Simulation summary

Compound  Space group  Theory  Result
Ca3Cu6Sn5  Immm  DFT-r2SCAN  Ca-3d N(E_F) per eV per Ca atom 0.36; Cu-3d N(E_F) per eV per Cu atom 0.12; Sn-5s N(E_F) per eV per Sn atom 0.046; Sn-5p N(E_F) per eV per Sn atom 0.49
Sr5Zn2In  I4/mcm  DFT-r2SCAN  Sr-4d N(E_F) per eV per Sr atom 0.58; Zn-3d N(E_F) per eV per Zn atom 0.005; In-5s N(E_F) per eV per In atom 0.010; In-5p N(E_F) per eV per In atom 0.61
Cu4Au3In  Pmma  DFT-r2SCAN  Cu-3d N(E_F) per eV per Cu atom 0.093; Au-5d N(E_F) per eV per Au atom 0.083; In-5s N(E_F) per eV per In atom 0.11; In-5p N(E_F) per eV per In atom 0.45
K3Np2HfS6  C2/m  r²SCAN+rVV10  Np-6d N(E_F) per eV per Np atom 0.78; Np-5f N(E_F) per eV per Np atom 0.17; Hf-5d N(E_F) per eV per Hf atom 1.22; S-3p N(E_F) per eV per S atom 0.074
Hf4GeC2  Cmcm  DFT-r2SCAN  Hf-5d N(E_F) per eV per Hf atom 0.46; Ge-4s N(E_F) per eV per Ge atom 0.006; Ge-4p N(E_F) per eV per Ge atom 0.19; C-2p N(E_F) per eV per C atom 0.090
Pt12CuZn3  P4/mmm  DFT-r2SCAN  Pt-5d N(E_F) per eV per Pt atom 0.83; Cu-3d N(E_F) per eV per Cu atom 0.27; Zn-3d N(E_F) per eV per Zn atom 0.015
RhZnGa4  I4/mcm  DFT-r2SCAN  Rh-4d N(E_F) per eV per Rh atom 0.36; Zn-3d N(E_F) per eV per Zn atom 0.019; Ga-4s N(E_F) per eV per Ga atom 0.088; Ga-4p N(E_F) per eV per Ga atom 0.35
BaSr2In  Immm  DFT-r2SCAN  Ba-5d N(E_F) per eV per Ba atom 0.68; Sr-4d N(E_F) per eV per Sr atom 0.91; In-5s N(E_F) per eV per In atom 0.031; In-5p N(E_F) per eV per In atom 0.96